First-principles data

formula & functional & theoretical bandgap of WSi2N4 [eV] \\
\hline
1L-WSi2N4/1L-BiTeI & HSE06 with r2SCAN's spin-orbit shift & 2.73 \\